tetragonal Sr2Ag2CoO2S2 [I4/mmm, no. 139] by r2SCAN -> c13 47.75 GPa, c33 94.37 GPa, c44 36.02 GPa, maximum spin magnetic moment on a single atom 2.378 μB, νH 0.275, longitudinal sound speed in the polycrystalline material 4.818 km s⁻¹
rhombohedral BaLuTe2 [R-3m, no. 166] by PBEsol -> c13 40.97 GPa, c33 73.60 GPa, c44 43.94 GPa, direction-averaged Drude plasma frequency 3.989 eV, Drude plasma frequency for light polarized in the basal plane 4.146 eV, Drude plasma energy ħω_p along the c axis 3.655 eV
trigonal LiIrS2 [P-3m1, no. 164] by PBEsol -> c13 38.78 GPa, c33 89.05 GPa, c44 31.67 GPa, νH 0.261, longitudinal sound speed in the polycrystalline material 4.481 km s⁻¹, vt (polycrystal) 2.548 km s⁻¹
GdPdSn [P-62m], on the lattice of GdPdAl by r2SCAN -> c13 130.1 GPa, c33 165.8 GPa, c44 69.12 GPa, maximum spin magnetic moment on a single atom 7.179 μB, νH 0.342, longitudinal sound speed in the polycrystalline material 4.557 km s⁻¹
hexagonal TiRuAl2 [P-6m2, no. 187] by LDA -> c13 105.8 GPa, c33 299.5 GPa, c44 111.0 GPa, νH 0.265, longitudinal sound speed in the polycrystalline material 6.852 km s⁻¹, vt (polycrystal) 3.877 km s⁻¹
Pt3Mn4 [R3] by PBEsol (remark: not the ground state) -> c13 82.29 GPa, c33 255.1 GPa, c44 56.43 GPa, maximum spin magnetic moment on a single atom 3.543 μB, νH 0.317, longitudinal sound speed in the polycrystalline material 4.155 km s⁻¹
tetragonal RbKZnO2 [I4mm, no. 107] by PBEsol -> c13 23.76 GPa, c33 80.77 GPa, c44 9.04 GPa, νH 0.313, longitudinal sound speed in the polycrystalline material 3.735 km s⁻¹, vt (polycrystal) 1.948 km s⁻¹
trigonal Li2BaSe2 [P-3m1, no. 164] by PBEsol -> c13 24.17 GPa, c33 75.23 GPa, c44 26.77 GPa, νH 0.235, longitudinal sound speed in the polycrystalline material 4.018 km s⁻¹, vt (polycrystal) 2.364 km s⁻¹
tetragonal EuCu4P3 [P4/mmm, no. 123] by r2SCAN -> c13 81.72 GPa, c33 174.0 GPa, c44 68.80 GPa, maximum spin magnetic moment on a single atom 6.760 μB, νH 0.279, longitudinal sound speed in the polycrystalline material 5.201 km s⁻¹
tetragonal strontium orthosilicate [I4/mmm, no. 139] by PBEsol -> c13 88.87 GPa, c33 254.0 GPa, c44 75.01 GPa, νH 0.247, longitudinal sound speed in the polycrystalline material 6.890 km s⁻¹, vt (polycrystal) 3.992 km s⁻¹